First-principles data

With PBEsol+SOC, we obtain for LuCoSi (P4/nmm) a D(E) averaged from about 0.2 eV below to about 0.2 eV above E_F of 0.774 states/eV per atom.

Calculations on SnP (R3m) with r²SCAN+D3(BJ) yield a D(E) averaged from about 0.2 eV below to about 0.2 eV above E_F of 0.039 states/eV per atom.

Calculations on a (100)-oriented BaNbRhAs₂ surface (I4̄m2) (slab thickness = 12.2 Å) with PBEsol yield a D(E) averaged from about 0.2 eV below to about 0.2 eV above E_F of 0.592 states/eV per atom.

Calculations on Zr2HgAl (P4/mmm) with PBEsol yield a D(E) averaged from about 0.2 eV below to about 0.2 eV above E_F of 0.720 states/eV per atom and an average v_F of 3.982 10⁵ m/s.

With LDA, we obtain for HfTiMoS₆ (R3) a D(E) averaged from about 0.2 eV below to about 0.2 eV above E_F of 0.591 states/eV per atom and a maximum atom-resolved spin moment of 0.000 Bohr magnetons.

Calculations on a (100)-oriented NbPd surface (C2/m) (slab thickness = 18.1 Å) with HSE06 yield a D(E) averaged from about 0.2 eV below to about 0.2 eV above E_F of 0.599 states/eV per atom.

Calculations on a (110)-oriented ZrCu₂Zn surface (Fm3̄m) (slab thickness = 4.3 Å) with r²SCAN+D3(BJ) (remark: doubtful) yield a D(E) averaged from about 0.2 eV below to about 0.2 eV above E_F of 0.596 states/eV per atom.

With HISS, we obtain for Cr3Si-type V₃Pt (+1.5% [110] uniaxial strain) a D(E) averaged from about 0.2 eV below to about 0.2 eV above E_F of 0.808 states/eV per atom, a total energy per atom referenced to zero strain of 2.497 meV atom⁻¹ and an axial stress under uniaxial loading (tensile positive) of 4.135 GPa.

Calculations on YRhPtZn (F-43m) with PBEsol yield a D(E) averaged from about 0.2 eV below to about 0.2 eV above E_F of 0.508 states/eV per atom and an average v_F of 4.344 10⁵ m/s.

Calculations on Ta₂W₂Ag (I4/mmm) with vdW-DF2 (remark: doubtful: it relaxed to a cell whose proportions differ from the given one's by over 8%) yield a D(E) averaged from about 0.2 eV below to about 0.2 eV above E_F of 1.023 states/eV per atom.

Calculations on Sc₅GeS₄ (I4/m) with revTPSS yield a D(E) averaged from about 0.2 eV below to about 0.2 eV above E_F of 0.421 states/eV per atom.

With r2SCAN, we obtain for RuCu2Al3 (P-3m1) a D(E) averaged from about 0.2 eV below to about 0.2 eV above E_F of 0.291 states/eV per atom, a Voigt–Reuss–Hill shear modulus of 73.03 GPa, a Hill-averaged Young's modulus of 190.5 GPa, a C11 of 301.9 GPa, a C12 of 109.8 GPa and a C13 of 82.15 GPa.

Calculations on Ir₃B₂ (Imma) (-1% [001] uniaxial strain) with LDA yield a D(E) averaged from about 0.2 eV below to about 0.2 eV above E_F of 0.364 states/eV per atom.

Calculations on Re₃Se₄Te₂ (P3̄m1) with r²SCAN+rVV10 yield a D(E) averaged from about 0.2 eV below to about 0.2 eV above E_F of 0.797 states/eV per atom.

Calculations on Mn₂Al₃Ga₃ (Cmm2) with HSE06 yield a D(E) averaged from about 0.2 eV below to about 0.2 eV above E_F of 0.333 states/eV per atom, a spin polarization around the Fermi energy of -14.54 % and a maximum atom-resolved spin moment of 3.611 Bohr magnetons.

With MS0, we obtain for Ti2ZnN (P63/mmc) a D(E) averaged from about 0.2 eV below to about 0.2 eV above E_F of 0.473 states/eV per atom.